DFT results

| crystal | space group | system | functional | adsorption energy of F by r2SCAN [eV] |
|---|---|---|---|---|
| Ti8C3N4 | C2/m | (100) face, slab: large | r2SCAN | -3.006 |
| GaZr4Sn3Te2S2 | P-42m | (001) face, slab: large | r2SCAN | -0.80 |